DFT results

When trigonal La$_{4}$Ti$_{2}$W$_{7}$O$_{27}$ in P321 is calculated with DFT-r2SCAN, the G is 101 GPa and the modulus of elasticity in tension is 263 GPa.
We ran DFT-r2SCAN on rhombohedral Sr$_{2}$Ni$_{15}$Cu$_{2}$ in R-3m and found that its G is 71 GPa and its modulus of elasticity in tension is 182 GPa.
We ran DFT-r2SCAN on Al2SiB2 in Pnma and found that its G is 125 GPa and its modulus of elasticity in tension is 287 GPa.
We ran DFT-r2SCAN on orthorhombic TaPtCu in Imm2 and found that its G is 93.1 GPa, its modulus of elasticity in tension is 247 GPa, its Poisson ratio is 0.33, its crystallographic density D$_{x}$ is 16.5 g cm⁻³, its bulk modulus is 237 GPa and its Ranganathan–Ostoja-Starzewski anisotropy index is 1.2.
We ran DFT-r2SCAN on Sr2OsO5 in Pnma and found that its G is 59.1 GPa, its modulus of elasticity in tension is 148 GPa, its Poisson ratio is 0.25, its crystallographic density D$_{x}$ is 6.84 g cm⁻³, its bulk modulus is 98.1 GPa and its Ranganathan–Ostoja-Starzewski anisotropy index is 0.10.
We ran DFT-r2SCAN on rhombohedral CaAgAu$_{4}$In$_{2}$ in R-3m and found that its G is 12.0 GPa, its modulus of elasticity in tension is 33.8 GPa, its Poisson ratio is 0.40, its crystallographic density D$_{x}$ is 11.8 g cm⁻³, its bulk modulus is 39.4 GPa and its Ranganathan–Ostoja-Starzewski anisotropy index is 18.
When Ni6AsTe2 in I4mm is calculated with DFT-r2SCAN, the G is 36.3 GPa, the modulus of elasticity in tension is 98.2 GPa, the Poisson ratio is 0.35, the crystallographic density D$_{x}$ is 8.67 g cm⁻³, the bulk modulus is 106 GPa and the Ranganathan–Ostoja-Starzewski anisotropy index is 3.3.
We ran DFT-r2SCAN on triclinic Cu$_{2}$NiSnS$_{4}$ in P1 and found that its G is 27.3 GPa, its modulus of elasticity in tension is 73.1 GPa, its Poisson ratio is 0.34, its crystallographic density D$_{x}$ is 4.68 g cm⁻³, its bulk modulus is 75.7 GPa and its Ranganathan–Ostoja-Starzewski anisotropy index is 1.2.
When trigonal Sr$_{2}$CdBr$_{6}$ in P-3 is calculated with r²SCAN+rVV10, the G is 14 GPa and the modulus of elasticity in tension is 37 GPa.
When cubic La$_{4}$AsS$_{3}$ in Pm-3m is calculated with r²SCAN+rVV10, the G is 45.6 GPa, the modulus of elasticity in tension is 116 GPa, the Poisson ratio is 0.27, the crystallographic density D$_{x}$ is 5.73 g cm⁻³, the bulk modulus is 82.9 GPa and the Ranganathan–Ostoja-Starzewski anisotropy index is 1.7.
When Ag2HgSnSe2S2 in C2 is calculated with DFT-r2SCAN, the G is 13 GPa and the modulus of elasticity in tension is 37 GPa.
When A15 Mo3Ga in Pm-3n is calculated with DFT-r2SCAN, the G is 127 GPa, the modulus of elasticity in tension is 325 GPa, the Poisson ratio is 0.28, the crystallographic density D$_{x}$ is 9.86 g cm⁻³, the bulk modulus is 244 GPa and the Ranganathan–Ostoja-Starzewski anisotropy index is 0.16.
We ran DFT-r2SCAN on monoclinic Hf$_{3}$Zr$_{2}$Ni$_{2}$ in C2/m and found that its G is 45 GPa and its modulus of elasticity in tension is 119 GPa.
We ran DFT-r2SCAN on La3Cu in Cmcm and found that its G is 10.9 GPa, its modulus of elasticity in tension is 29.3 GPa, its Poisson ratio is 0.34, its crystallographic density D$_{x}$ is 6.52 g cm⁻³, its bulk modulus is 31.2 GPa and its Ranganathan–Ostoja-Starzewski anisotropy index is 1.5.
We ran r²SCAN+rVV10 on trigonal Ta$_{2}$CTeS in P3m1 and found that its G is 52.0 GPa, its modulus of elasticity in tension is 127 GPa, its Poisson ratio is 0.22, its crystallographic density D$_{x}$ is 10.1 g cm⁻³, its bulk modulus is 62.2 GPa and its Ranganathan–Ostoja-Starzewski anisotropy index is 3.5.
When tetragonal BaSrMnCu$_{2}$As$_{2}$O$_{2}$ in I4mm is calculated with DFT-r2SCAN, the G is 51.4 GPa, the modulus of elasticity in tension is 127 GPa, the Poisson ratio is 0.24, the crystallographic density D$_{x}$ is 6.30 g cm⁻³, the bulk modulus is 78.7 GPa and the Ranganathan–Ostoja-Starzewski anisotropy index is 0.55.
We ran DFT-r2SCAN on Hg2Tl6Sb in P-62m and found that its G is 7 GPa and its modulus of elasticity in tension is 18 GPa.
We ran r²SCAN+rVV10 on trigonal WMoTe$_{2}$Se$_{2}$ in P-3m1 and found that its G is 33.8 GPa, its modulus of elasticity in tension is 81.5 GPa, its Poisson ratio is 0.20, its crystallographic density D$_{x}$ is 8.33 g cm⁻³, its bulk modulus is 36.7 GPa and its Ranganathan–Ostoja-Starzewski anisotropy index is 3.0.
When MgSn18S41 in P1 is calculated with r²SCAN+rVV10, the G is 15 GPa and the modulus of elasticity in tension is 37 GPa.
We ran DFT-r2SCAN on monoclinic La$_{2}$RhCuAu in P2$_{1}$/m and found that its G is 13.8 GPa, its modulus of elasticity in tension is 38.8 GPa, its Poisson ratio is 0.40, its crystallographic density D$_{x}$ is 9.18 g cm⁻³, its bulk modulus is 66.1 GPa and its Ranganathan–Ostoja-Starzewski anisotropy index is 3.1.
We ran DFT-r2SCAN on orthorhombic BaPdS$_{2}$ in Cmcm and found that its G is 19 GPa and its modulus of elasticity in tension is 50 GPa.
We ran DFT-r2SCAN on cubic Sc$_{2}$Fe$_{3}$Co in P4$_{3}$32 and found that its G is 73 GPa and its modulus of elasticity in tension is 184 GPa.
We ran DFT-r2SCAN on orthorhombic Ba$_{2}$Sc$_{2}$O$_{5}$ in Pbam and found that its G is 53.6 GPa, its modulus of elasticity in tension is 138 GPa, its Poisson ratio is 0.29, its crystallographic density D$_{x}$ is 5.24 g cm⁻³, its bulk modulus is 108 GPa and its Ranganathan–Ostoja-Starzewski anisotropy index is 0.65.
When monoclinic CaMoF$_{5}$ in P2$_{1}$/c is calculated with r²SCAN+U, the G is 22.0 GPa, the modulus of elasticity in tension is 56.1 GPa, the Poisson ratio is 0.28, the crystallographic density D$_{x}$ is 3.56 g cm⁻³, the bulk modulus is 35.2 GPa and the Ranganathan–Ostoja-Starzewski anisotropy index is 6.1.